Simulation summary

crystal, space group, system, functional, result, lab value
NaIr2Ga2, "P4/mbm, No. 127", -, r2SCAN, EFG tensor eigenvalue Vzz for Na 1.81 ×10²¹ V/m²; EFG asymmetry parameter η at the Na site 0.00; abs(CQ) for Na 4.55 MHz; highest Na NQR frequency 2.28 MHz; EFG tensor eigenvalue Vzz for Ga -5.57 ×10²¹ V/m²; EFG asymmetry parameter η at the Ga site 0.26, -
RhCu2Zn6, "C2/m, No. 12", -, r2SCAN, Rh 4d partial density of states at the Fermi level per eV per Rh atom 0.49; Cu 3d partial density of states at the Fermi level per eV per Cu atom 0.072; Zn 3d partial density of states at the Fermi level per eV per Zn atom 0.006, -
La4Ir2Pt, "I-42d, No. 122", -, r2SCAN, theoretical electronic band gap 0.0 eV, -
rock-salt CdO, -, -, HSE06 + spin-orbit coupling, average electron effective mass 0.17 m0, electron mass 0.14 m_e
Hg4SSeTe2, "P-42m, No. 111", -, PET-MAD-S 1.6 (machine-learned potential), formation energy per atom -0.2 eV/atom, -
C20H14CdN16S2, "P-1, No. 2", -, r²SCAN+rVV10, hole mass 15° off [011] 18 m0; hole mass 9° off [01−1] 36 m0, -
keithconnite (Pd20Te7), -, -, r2SCAN, average phonon frequency of the Pd atoms 105 cm⁻¹; average phonon frequency of the Te atoms 121 cm⁻¹, -
Ba2ZnS3, "Pnma, No. 62", 600 K, r²SCAN+rVV10, "κ_lat (a axis) 0.90 W/m·K; κL,b 1.3 W/m·K; lattice part of the thermal conductivity along c 0.94 W/m·K", -